First-principles data

Task: estimate the r2SCAN+rVV10 result for Fm-3m Ag(111) on P-3m1 CaO2H2(0001).
Answer: shortest film–substrate distance 2.32 Å and interfacial dipole energy 1.07 eV

Task: estimate the r2SCAN+rVV10 result for CsCl-type YbPd (111) on a trigonal Ge₂Sb₂Te₅ (0001) substrate.
Answer: shortest film–substrate distance 2.64 Å and interfacial dipole energy -1.75 eV

Q: What does r2SCAN+rVV10 give for cubic SrTl (100) on an orthorhombic LaYO₃ (100) substrate?
A: The shortest film–substrate distance is 2.51 Å and the interfacial dipole energy is 0.98 eV.

Q: What does r2SCAN+rVV10 give for hexagonal Co (0001) on a tetragonal InGaAs₂ (100) [zincblende (110)] substrate?
A: The shortest film–substrate distance is 2.38 Å and the interfacial dipole energy is 0.741 eV.

Q: What does r2SCAN+rVV10 give for P63/mmc Zr2InN(0001) on P-3m1 PtS2(0001)?
A: The shortest film–substrate distance is 2.50 Å and the interfacial dipole energy is -0.94 eV.

Q: What does r2SCAN+rVV10 give for Fm-3m Co(111) on Fm-3m Mg2Ge(111)?
A: The shortest film–substrate distance is 2.56 Å and the interfacial dipole energy is 2.06 eV.

Task: estimate the r2SCAN+rVV10 result for hexagonal Ni₃N (0001) on a tetragonal SnO₂ (100) substrate, coincidence cell 2.
Answer: shortest film–substrate distance 1.85 Å and interfacial dipole energy -1.03 eV

Q: What does r2SCAN+rVV10 give for Pm-3m MgPd(110) on C2/c SrSiO3(100), fit 3?
A: The shortest film–substrate distance is 2.00 Å and the interfacial dipole energy is 1.92 eV.

Task: estimate the r2SCAN+rVV10 result for rhombohedral Ga₂O₃ (101̄1) on a tetragonal GeO₂ (101) substrate.
Answer: shortest film–substrate distance 1.90 Å

Q: What does r2SCAN+rVV10 give for bcc Ta (100) on a rhombohedral GeTe (112̄0) substrate, coincidence cell 2?
A: The shortest film–substrate distance is 2.61 Å and the interfacial dipole energy is -1.18 eV.

Q: What does r2SCAN+rVV10 give for hexagonal Zr (0001) on a cubic SiGe (110) substrate?
A: The shortest film–substrate distance is 2.64 Å and the interfacial dipole energy is -0.383 eV.

Q: What does r2SCAN+rVV10 give for β-W (111) on a tetragonal Sr₃SiO₅ (101) substrate?
A: The shortest film–substrate distance is 1.89 Å and the interfacial dipole energy is 2.48 eV.

Q: What does r2SCAN+rVV10 give for Pm-3n V3Sb(111) on P-3m1 Nd2O2S(0001)?
A: The shortest film–substrate distance is 1.91 Å and the interfacial dipole energy is 1.29 eV.

Q: What does r2SCAN+rVV10 give for orthorhombic BaPd (010) on a tetragonal Ga₂AsP (100) [zincblende (110)] substrate, coincidence cell 2?
A: The shortest film–substrate distance is 2.45 Å and the interfacial dipole energy is -2.31 eV.

Task: estimate the r2SCAN+rVV10 result for tetragonal CuMnAs (110) on a trigonal MgCl₂ (0001) substrate, coincidence cell 2.
Answer: shortest film–substrate distance 2.74 Å and interfacial dipole energy 0.752 eV

Q: What does r2SCAN+rVV10 give for P21/m Nb2Se3(10-1) on P-4m2 Ga2AsP(100) [zincblende (110)]?
A: The shortest film–substrate distance is 2.55 Å and the interfacial dipole energy is 0.0523 eV.

Q: What does r2SCAN+rVV10 give for fcc Cu (100) on an orthorhombic Bi₂SiO₅ (100) substrate?
A: The shortest film–substrate distance is 1.94 Å and the interfacial dipole energy is 0.776 eV.

Q: What does r2SCAN+rVV10 give for P63/mmc Re(10-11) on Ia-3 Sc2O3(110)?
A: The shortest film–substrate distance is 2.00 Å and the interfacial dipole energy is 2.67 eV.

Task: estimate the r2SCAN+rVV10 result for Cmc21 Bi2GeO5(100) on Fd-3m C(100).
Answer: shortest film–substrate distance 1.22 Å

Q: What does r2SCAN+rVV10 give for tetragonal MoO₂ (101) on a cubic AlAs (110) substrate?
A: The shortest film–substrate distance is 1.74 Å and the interfacial dipole energy is -1.40 eV.

Task: estimate the r2SCAN+rVV10 result for delafossite PtCoO₂ (112̄0) on a hexagonal BaAgP (101̄0) substrate.
Answer: shortest film–substrate distance 2.23 Å and interfacial dipole energy 1.23 eV

Q: What does r2SCAN+rVV10 give for fcc Al (100) on a cubic KMgF₃ (100) substrate?
A: The shortest film–substrate distance is 2.97 Å and the interfacial dipole energy is 0.456 eV.

Q: What does r2SCAN+rVV10 give for β-W (100) on a monoclinic InTaO₄ (010) substrate?
A: The shortest film–substrate distance is 2.06 Å and the interfacial dipole energy is 0.204 eV.

Q: What does r2SCAN+rVV10 give for A15 Cr₃Si (100) on a cubic ZnSe₂ (100) substrate?
A: The shortest film–substrate distance is 2.41 Å and the interfacial dipole energy is -1.10 eV.

Task: estimate the r2SCAN+rVV10 result for Fm-3m ZrN(100) on Fm-3m CaO(100).
Answer: shortest film–substrate distance 2.33 Å and interfacial dipole energy 1.79 eV

Q: What does r2SCAN+rVV10 give for tetragonal YSi₂ (103) on a cubic BP (110) substrate?
A: The shortest film–substrate distance is 1.97 Å and the interfacial dipole energy is -1.23 eV.

Q: What does r2SCAN+rVV10 give for P-4m2 AlInP2(001) [zincblende (100)] on F-43m BeTe(100), fit 2?
A: The shortest cross-interface distance d_min is 2.18 Å.

Q: What does r2SCAN+rVV10 give for P3221 SiO2(01-11) on F-43m Li2AgSb(110)?
A: The shortest film–substrate distance is 1.79 Å.

Task: estimate the r2SCAN+rVV10 result for Pbcn Mo2C(010) on Pm-3m Na3OCl(100).
Answer: shortest film–substrate distance 1.95 Å and interfacial dipole energy 2.33 eV

Q: What does r2SCAN+rVV10 give for cubic Ta₃Al₂C (110) on a cubic CdS (110) substrate?
A: The shortest film–substrate distance is 2.35 Å and the interfacial dipole energy is -0.17 eV.

Task: estimate the r2SCAN+rVV10 result for Pnma IrSi(101) on Pnma BiF3(010).
Answer: shortest film–substrate distance 1.65 Å and interfacial dipole energy -0.0249 eV

Task: estimate the r2SCAN+rVV10 result for cubic Si (100) on a tetragonal TlSe (110) substrate.
Answer: shortest film–substrate distance 2.26 Å and interfacial dipole energy 0.78 eV